With PBEsol, we obtain for BeCdZn2S4 (Cm) a unit-cell volume of 305.5 Å³, a number of atoms in the cell of 16 and a volume per atom of 19.10 Å³.
Calculations on Lu2FeGaC (P4/mmm, no. 123) with HSE06 yield a unit cell volume of 83.41 Å³ and a number of formula units Z of 1.
With r2SCAN, we obtain for Hf3Zr5Au8In4 (Amm2, no. 38) a unit cell volume of 806.8 Å³ and a number of formula units Z of 2.
Calculations on In8Al4P6Sb5As (Cm, no. 8) with PBEsol yield a unit cell volume (48 atoms) of 1315 Å³.
Calculations on ScIrSi (Pnma, no. 62) with r2SCAN yield a volume of the conventional unit cell (Z = 4) of 190.9 Å³ and a volume per atom of 15.91 Å³.
Calculations on Fe3Ir4 (I4/mmm, no. 139) with PBEsol yield a volume of the conventional unit cell (Z = 2) of 179.3 Å³ and a volume per atom of 12.80 Å³.
Calculations on K2NiF4-type Ba2RuO4 (I4/mmm) with r2SCAN yield a cell volume (14 atoms) of 216.7 Å³.
Calculations on KBiZr2O6 (I-42m) with MACE-MPA-0 (machine-learned potential) yield a cell volume (20 atoms) of 284.6 Å³ and a volume per atom of 14.23 Å³.
With PBEsol, we obtain for TiNiGe (Pnma, no. 62) a unit cell volume (Z = 4) of 161.9 Å³.
Calculations on CrW3S8 (P-6m2, no. 187) with r2SCAN+rVV10 yield a volume of the conventional unit cell (Z = 1) of 215.0 Å³.
With PBEsol, we obtain for ZrTiPt10 (C2/m, no. 12) a unit-cell volume of 366.4 Å³ and a number of atoms in the cell of 24.
Calculations on InScZnO4 (R3m, no. 160) with PBEsol yield a cell volume V (hexagonal axes, 21 atoms) of 264.6 Å³.
With PET-MAD-S 1.6 (machine-learned potential), we obtain for BeZnSe2 (Pmn21, no. 31) a unit cell volume (Z = 2) of 158.3 Å³.
With PBEsol, we obtain for La2Ni4ZnAl3 (P-4m2) a unit-cell volume (Z = 1) of 171.4 Å³ and a volume per atom of 17.14 Å³.
Calculations on SrScAlO4 (Pnma, no. 62) with HSE06 yield a unit cell volume (Z = 4) of 315.3 Å³.
With HSE06, we obtain for BaSrLaTaO6 (Cm, no. 8) a unit cell volume (Z = 2) of 312.1 Å³.
With PET-OMAD-S (machine-learned potential), we obtain for AgBi3S6 (P-1, no. 2) a unit cell volume (Z = 1) of 241.0 Å³.
With MACE-MPA-0 (machine-learned potential), we obtain for GeSiO4 (P-6m2, no. 187) a conventional cell volume of 230.7 Å³ and a number of atoms in the cell of 12.
Calculations on Ag8Au2Ga (C2/m) with r2SCAN yield a unit cell volume of 378.4 Å³ and a number of formula units Z of 2.
Calculations on SrZnIn3 (I4mm, no. 107) with r2SCAN yield a unit cell volume (10 atoms) of 259.2 Å³.
Calculations on PdCu5AlAs2 (R3m) with r2SCAN yield a unit cell volume (hexagonal axes) of 415.0 Å³, a number of formula units Z of 3 and a volume per atom of 15.37 Å³.
With r2SCAN, we obtain for Ru2GeSi (Fm-3m) a unit cell volume of 208.5 Å³ and a number of atoms in the cell of 16.
Calculations on C13H22O2 (P21, no. 4) with r2SCAN+rVV10 yield a cell volume (Z = 2) of 563.9 Å³ and a volume per atom of 7.620 Å³.
With SevenNet-l3i5 (machine-learned potential), we obtain for BaSO3 (P21/m) a volume of the unit cell (10 atoms) of 171.1 Å³ and a volume per atom of 17.11 Å³.
With LDA, we obtain for BaN2 (I4/mmm, no. 139) a cell volume V (6 atoms) of 104.4 Å³.
Calculations on Pd6BiSb3Se4 (Cm, no. 8) with PET-OMAD-S (machine-learned potential) yield a volume of the unit cell (28 atoms) of 571.8 Å³.
With SCAN, we obtain for Sr4Sb2O (I4mm, no. 107) a unit cell volume (Z = 2) of 429.4 Å³.
Calculations on α-SnSe (Pnma) with rev-vdW-DF2 yield a cell volume (8 atoms) of 219.0 Å³ and a volume per atom of 27.37 Å³.
Calculations on zinc blende FeN (F-43m, no. 216) with r2SCAN yield a unit cell volume (8 atoms) of 73.82 Å³ and a volume per atom of 9.228 Å³.
With revTPSS, we obtain for HfTiMo2CN3 (P3m1, no. 156) a unit cell volume of 84.26 Å³, a number of formula units Z of 1 and a volume per atom of 10.53 Å³.
With LDA, we obtain for Zr3SSe5 (Cm) a unit cell volume of 414.3 Å³ and a number of atoms in the cell of 18.
Calculations on CaY15Pt16P16 (Fmm2, no. 42) with r2SCAN yield a unit cell volume of 3661 Å³, a number of atoms in the cell of 192 and a volume per atom of 19.07 Å³.